Mg2Zn3SeS4 (I-4m2), Se vacancy | r2SCAN with HSE06 band edges (remark: further charges may be stable) | no. of unpaired e⁻ (charge +2): 0.00 | no. of unpaired e⁻ (charge 0): 0.00 | no. of unpaired e⁻ (charge -1): 1
IrSSi (P2_1/c), F-on-S substitution | r2SCAN with HSE06 band edges (remark: further charges may be stable) | no. of unpaired e⁻ (charge +1): 0.00 | no. of unpaired e⁻ (charge 0): 1
Bi2CaO4 (C2/m), O vacancy defect, site multiplicity 4, Wyckoff letter i, coordinates 0.37, 0, 0.04 | r2SCAN with HSE06 band edges | no. of unpaired e⁻ (charge +2): 0.00 | no. of unpaired e⁻ (charge +1): 1 | no. of unpaired e⁻ (charge 0): 0.00
F6SrZr (Cmme), Zr self-interstitial | r2SCAN with HSE06 band edges (remark: further charges may be stable) | no. of unpaired e⁻ (charge +4): 0.00 | no. of unpaired e⁻ (charge +3): 1 | no. of unpaired e⁻ (charge +2): 0.00 | no. of unpaired e⁻ (charge +1): 1 | no. of unpaired e⁻ (charge 0): 2
CdMgSe2 (P3m1), N-on-Se substitution, 1b position, fractional coordinates 1/3, 2/3, 0.11 | r2SCAN+rVV10 with HSE06 band edges | no. of unpaired e⁻ (charge +3): 0.00 | no. of unpaired e⁻ (charge +2): 1 | no. of unpaired e⁻ (charge +1): 0.00 | no. of unpaired e⁻ (charge 0): 1 | no. of unpaired e⁻ (charge -1): 0.00
Rb2Pt3S4 (Fmmm), P on S's site | r2SCAN+rVV10 with HSE06 band edges | no. of unpaired e⁻ (charge +1): 0.00 | no. of unpaired e⁻ (charge 0): 1 | no. of unpaired e⁻ (charge -1): 0.00
Cd3MgO4 (P-43m), N-on-O substitution | r2SCAN with HSE06 band edges | no. of unpaired e⁻ (charge +2): 1 | no. of unpaired e⁻ (charge +1): 2 | no. of unpaired e⁻ (charge 0): 1 | no. of unpaired e⁻ (charge -1): 0.00
Cd3MgTe4 (P-43m), In-on-Cd substitution | r2SCAN+rVV10 with HSE06 band edges (remark: further charges may be stable) | no. of unpaired e⁻ (charge +1): 0.00 | no. of unpaired e⁻ (charge 0): 1
BaF6Sr2 (I4/mmm), La-on-Ba substitution | r2SCAN with HSE06 band edges (remark: further charges may be stable) | no. of unpaired e⁻ (charge +1): 0.00 | no. of unpaired e⁻ (charge 0): 1
MgO6Sr2Te (C2/m), Li-on-Mg substitution | r2SCAN with HSE06 band edges | no. of unpaired e⁻ (charge +2): 1 | no. of unpaired e⁻ (charge +1): 0.00 | no. of unpaired e⁻ (charge 0): 1 | no. of unpaired e⁻ (charge -1): 0.00
4H-CSi (P6_3mc), W-on-C substitution, 2b position, fractional coordinates 1/3, 2/3, 0.44 | r2SCAN with HSE06 band edges (remark: further charges may be stable) | no. of unpaired e⁻ (charge +3): 1 | no. of unpaired e⁻ (charge +2): 0.00 | no. of unpaired e⁻ (charge +1): 1 | no. of unpaired e⁻ (charge 0): 0.00 | no. of unpaired e⁻ (charge -1): 1
Ni2O7Sc2 (Fd-3m), Sc vacancy defect | r2SCAN with HSE06 band edges | no. of unpaired e⁻ (charge -3): 0.00
Ba4O12TiZr3 (I4mm), O vacancy defect, site 2a: 0 0 -0.0 | r2SCAN with HSE06 band edges (remark: further charges may be stable; By its imaginary polar vibration the perfect crystal would distort at 0 K, and these numbers are for the undistorted form) | no. of unpaired e⁻ (charge +2): 0.00 | no. of unpaired e⁻ (charge +1): 1
Mg6S5Se (C2/m), N-on-Se substitution | r2SCAN with HSE06 band edges (remark: further charges may be stable) | no. of unpaired e⁻ (charge 0): 1 | no. of unpaired e⁻ (charge -1): 0.00
Ga2O4Sr (P2_1), Eu-on-Sr substitution, site 2a: 0.2 0 0.04 | r2SCAN with HSE06 band edges | no. of unpaired e⁻ (charge +1): 6 | no. of unpaired e⁻ (charge 0): 7
sulvanite-type Cu3VTe4 (P-43m), interstitial H | r2SCAN+rVV10 with HSE06 band edges | no. of unpaired e⁻ (charge +1): 0.00 | no. of unpaired e⁻ (charge 0): 1 | no. of unpaired e⁻ (charge -1): 0.00
antifluorite Cl6K2Pt, Cl vacancy defect | r2SCAN+rVV10 with HSE06 band edges | no. of unpaired e⁻ (charge +1): 0.00 | no. of unpaired e⁻ (charge 0): 1 | no. of unpaired e⁻ (charge -1): 0.00
HO4PSn (P2_1/c), C-on-O substitution, at (0.49, 0.08, 0.77) on a 4e lattice site | r2SCAN+rVV10 with HSE06 band edges (remark: further charges may be stable) | no. of unpaired e⁻ (charge +2): 0.00 | no. of unpaired e⁻ (charge +1): 1 | no. of unpaired e⁻ (charge 0): 0.00 | no. of unpaired e⁻ (charge -1): 1 | no. of unpaired e⁻ (charge -2): 0.00
chalcopyrite-type CuN2P, Li-on-Cu substitution | r2SCAN with HSE06 band edges | no. of unpaired e⁻ (charge +1): 1 | no. of unpaired e⁻ (charge 0): 0.00
MgSO4 (Cmcm), Al on Mg's site | r2SCAN with HSE06 band edges (remark: further charges may be stable) | no. of unpaired e⁻ (charge +1): 0.00 | no. of unpaired e⁻ (charge 0): 1
Al11NO15 (P1), N on the Al site, site 1a: 0.52 0.24 0.86 | r2SCAN with HSE06 band edges (remark: further charges may be stable) | no. of unpaired e⁻ (charge +1): 1 | no. of unpaired e⁻ (charge 0): 0.00 | no. of unpaired e⁻ (charge -1): 1 | no. of unpaired e⁻ (charge -2): 2 | no. of unpaired e⁻ (charge -3): 1
LaNbO4 (I4_1/a), La self-interstitial | r2SCAN with HSE06 band edges | no. of unpaired e⁻ (charge +3): 0.00 | no. of unpaired e⁻ (charge +2): 1 | no. of unpaired e⁻ (charge +1): 2 | no. of unpaired e⁻ (charge 0): 1 | no. of unpaired e⁻ (charge -2): 1
MgMo3S4 (P-1), S vacancy, site 2i at 0.4 0.21 0.14 | r2SCAN with HSE06 band edges | no. of unpaired e⁻ (charge 0): 0.00 | no. of unpaired e⁻ (charge -1): 1
Br2Zn (I4_1/acd), Br self-interstitial | r2SCAN+rVV10 with HSE06 band edges | no. of unpaired e⁻ (charge +1): 0.00 | no. of unpaired e⁻ (charge 0): 1 | no. of unpaired e⁻ (charge -1): 0.00
Ba2ZnMoO6 (Fm-3m), La on Ba's site | r2SCAN with HSE06 band edges (remark: further charges may be stable) | no. of unpaired e⁻ (charge +1): 0.00 | no. of unpaired e⁻ (charge 0): 1
GaPS3Se (P1), Ga vacancy defect | r2SCAN with HSE06 band edges (remark: further charges may be stable) | no. of unpaired e⁻ (charge +3): 0.00 | no. of unpaired e⁻ (charge +1): 0.00 | no. of unpaired e⁻ (charge -1): 0.00 | no. of unpaired e⁻ (charge -2): 1 | no. of unpaired e⁻ (charge -3): 0.00
AlGa3N4 (Pm), N vacancy defect, site 1a: 0.88 0 0.67 | r2SCAN with HSE06 band edges (remark: further charges may be stable) | no. of unpaired e⁻ (charge +3): 0.00 | no. of unpaired e⁻ (charge +1): 0.00 | no. of unpaired e⁻ (charge 0): 1 | no. of unpaired e⁻ (charge -1): 0.00
ClNbO8Pb2Se2 (P2_1), O on the Cl site | r2SCAN with HSE06 band edges (remark: further charges may be stable) | no. of unpaired e⁻ (charge +1): 0.00 | no. of unpaired e⁻ (charge 0): 1 | no. of unpaired e⁻ (charge -1): 0.00
AgInTe4Zn2 (I-42m), In on the Zn site | r2SCAN+rVV10 with HSE06 band edges (remark: further charges may be stable) | no. of unpaired e⁻ (charge +1): 0.00 | no. of unpaired e⁻ (charge 0): 1
O2TeY2 (I4/mmm), Co-on-Y substitution | r2SCAN with HSE06 band edges | no. of unpaired e⁻ (charge -1): 3
HgSe2Zn (I-42d), Se on the Zn site | r2SCAN+rVV10 with HSE06 band edges (remark: further charges may be stable) | no. of unpaired e⁻ (charge +2): 0.00 | no. of unpaired e⁻ (charge +1): 1 | no. of unpaired e⁻ (charge 0): 0.00
Al3Ca3NbO14Si2 (P321), F-on-O substitution, Wyckoff 2d, x = 1/3, y = 2/3, z = 0.78 | r2SCAN with HSE06 band edges (remark: further charges may be stable) | no. of unpaired e⁻ (charge +1): 0.00 | no. of unpaired e⁻ (charge 0): 1